Calculated properties

AuCu5Sn2 (Pmm2) by HSE12s -> density of states N(E) averaged over approximately EF ± 0.2 eV 0.212 states/eV per atom
IrVO5 (C2/c) by r²SCANh -> largest atom-resolved magnetic moment 0.54 μ_B, magnetization 0.00 T
AgBiCr2O8 (I-4), Bi-site vacancy, μi fixed by the host's decomposition phases by r²SCAN with HSE06 band edges (remark: further charges may be stable; By its imaginary polar vibration the perfect crystal would distort at 0 K, and these numbers are for the undistorted form) -> defect formation energy of the +1 charge state for EF at the valence band edge 3.58 eV, defect formation energy of the -1 charge state for EF at the valence band edge 5.02 eV, defect formation energy of the -3 charge state for EF at the valence band edge 6.17 eV
CaVO2H (P4/mmm) by WC (remark: not the ground state; doubtful) -> density of states N(E) averaged over approximately EF ± 0.2 eV 0.407 states/eV per atom
CsRbNbCl6 (P-31c) by r²SCAN+rVV10 shifted to the HSE06 gap -> calculated E_onset − Eg 0.09 eV, direct-transition absorption onset at α = 10 × 10⁴ cm⁻¹ 4.62 eV, direct-transition absorption coefficient α(589 nm) 0.00 per μm, limiting efficiency of a 0.5-micrometre-thick solar cell based on the direct absorption spectrum 8.1 %
Zr2TiS6 (C2/m) by r²SCAN+rVV10 -> F_vib including zero-point energy at 50 K 41 meV/atom, F_vib including zero-point energy at 100 K 38 meV/atom, F_vib including zero-point energy at 200 K 24 meV/atom, F_vib including zero-point energy at 298 K -1 meV/atom, F_vib including zero-point energy at 600 K -116 meV/atom, F_vib including zero-point energy at 1000 K -328 meV/atom
(001) Cs3La(N3)6 surface (P-1), terminated by N over N and CsN, from the bulk band edges by HSE06 -> E_vac − E_VBM 5.73 eV
Sc5WRu6 (Cmmm) by r²SCAN -> avg. Im ε_inter for λ from 800 to 2500 nm 17